| crystal | symmetry | case | functional | remark | result | experiment |
|---|---|---|---|---|---|---|
| Cu3AgNi | Imm2, orthorhombic | +3% biaxial strain in the (001) plane, other dimensions held | AM05 | - | density of states within about 0.2 eV of the Fermi level 0.465 states/eV per atom | - |
| Pt2FeO6 | P-31m, trigonal | - | HSE | - | calculated gap of one spin 2.68 eV | - |
| (010) NbCa7Si4O17F surface | Pc, monoclinic | top layer half a plane of O, then O, 2 O (out of 3 O), half a plane of O and Si | r²SCAN | - | calculated gap at face 3.03 eV | - |
| NaBaYWO6 | F-43m | - | r²SCAN shifted to the HSE06 gap | - | refractive index at long wavelengths 2.04; electronic permittivity 4.14; refractive index at 589 nm 2.09; Abbe number 24; onset of direct absorption at 1 per μm 4.40 eV; calculated onset above band gap 0.47 eV | - |
| β-Ga2Se3 | Cc | - | rev-vdW-DF2 | - | net magnetic moment 0.00 μB per atom | - |
| AuPdYbSi2 | I-4m2, tetragonal | - | r²SCAN | - | mean Bader basin volume (Yb) 15.7 Å³; mean Bader basin volume (Pd) 19.0 Å³; mean Bader basin volume (Au) 22.0 Å³; mean Bader basin volume (Si) 15.7 Å³ | - |
| La2O3 | Pnma, orthorhombic | - | PBE0 | - | calculated band gap 4.57 eV | La2O3 (P-3m1): band gap = 5.7 eV |
| zinc-blende GaAs | F-43m, cubic | gallium–tellurium defect pair (GaAs–TeAs) | r²SCAN | - | binding energy (positive if they attract) (Ga_As(0) + Te_As(+1) → Ga_As–Te_As(+1)) 0.14 eV; binding energy (positive if they attract) (Ga_As(-1) + Te_As(+1) → Ga_As–Te_As(0)) 0.37 eV; binding energy (positive if they attract) (Ga_As(-2) + Te_As(+1) → Ga_As–Te_As(-1)) 0.56 eV | - |
| YF3(010) on top of La2Zr2O7(110) | - | - | r²SCAN+rVV10 | - | work of separation 0.74 J/m²; shortest distance across 2.19 Å; interface dipole 1.00 eV | - |
| Cu15Si4 | I-43d, cubic | at 300 K | r²SCAN | metallic, and in good metals electrons carry most of the heat; the lattice part leaves out scattering by electrons, so may be too high | lattice thermal conductivity 1.3 W/(m K); isotopically pure lattice thermal conductivity 1.3 W/(m K); lattice thermal conductivity in 100 nm grains 1.1 W/(m K); lattice thermal diffusivity 0.39 mm²/s; isochoric heat capacity 3.28 MJ/(m³ K); heat capacity weighted anharmonic linewidth percent of frequency 4.2 | - |
| Bi6HfO16P2 | C2, monoclinic | hafnium-on-bismuth antisite defect (HfBi), site 4c at 0.17 0.5 0.68, in the growth that favours it most | r²SCAN with HSE06 band edges | further charges may be stable | formation energy with Fermi level at valence band top (charge 0) 2.20 eV; formation energy with Fermi level at valence band top (charge -1) 6.37 eV | - |
| AlAg4La | F-43m, cubic | - | r²SCAN | - | energy above hull 100 meV/atom; cohesive energy 3.34 eV/atom; density 8.05 g/cm³ | - |